[r²SCAN] Ti₄GeAs₇ (#6): electrons per atom (filled shells, Ti 3d) = 3.0, band centre from the Fermi level (filled shells, Ti 3d) = -2.19 eV, electrons per atom (filled shells, Ge 4s) = 1.4, band centre from the Fermi level (filled shells, Ge 4s) = -8.69 eV, electrons per atom (filled shells, Ge 4p) = 2.7, electrons per atom (filled shells, As 4s) = 1.7